formula & symmetry & method & result \\
\hline
Mg3TaIr4 & P4/mmm & r2SCAN & cell volume V 119.9 Å³; number of atoms in the cell 8 \\
α-quartz silica & - & LDA & unit cell volume (9 atoms) 105.7 Å³ \\
H$_2$Cl$_2$O$_5$ & Cmc2$_1$ & r²SCAN+D4 & volume of the unit cell 492.1 Å³; number of formula units Z 4 \\
MnNi$_6$Al & P4/mmm & r2SCAN & unit-cell volume 88.40 Å³; number of formula units Z 1 \\
YInSe$_3$ & Cmc2$_1$ & r²SCAN+rVV10 & unit cell volume 584.6 Å³; number of atoms in the cell 20 \\
Hf$_2$TaNb$_5$S$_{12}$ & P1 & PET-MAD-S 1.6 (machine-learned potential) & cell volume 422.1 Å³; number of formula units Z 1; volume per atom 21.10 Å³ \\
NbAsP & C2/m & r2SCAN & cell volume 206.9 Å³; number of atoms in the cell 12 \\
HfTi$_2$NbN$_4$ & Pmm2 & PBEsol & volume of the unit cell (8 atoms) 81.33 Å³ \\
NiCuSe$_2$S$_2$ & P2/m & PBEsol & unit cell volume (6 atoms) 99.76 Å³ \\
Mo$_4$Mn$_5$CrNi$_2$ & C2/m & SOGGA & cell volume 286.2 Å³; number of atoms in the cell 24; volume per atom 11.92 Å³ \\
ordered Si$_{0.5}$Ge$_{0.5}$ & Fmmm & r2SCAN & unit cell volume (16 atoms) 361.5 Å³ \\
BeB2 & R3m & PBE & unit-cell volume (hexagonal axes) 68.22 Å³; number of formula units Z 3 \\
spinel Ni$_3$O$_4$ & - & PBEsol & unit cell volume (56 atoms) 514.4 Å³ \\
Hf$_4$GaC$_2$ & Cmcm & r2SCAN & unit cell volume (28 atoms) 439.3 Å³ \\
NiBiIn$_4$ & P4/mmm & LDA & cell volume V 144.3 Å³; number of formula units Z 1 \\
Li5SrMgBi3 & R3m & HSE06+D3 & unit cell volume (hexagonal axes) 644.7 Å³; number of atoms in the cell 30 \\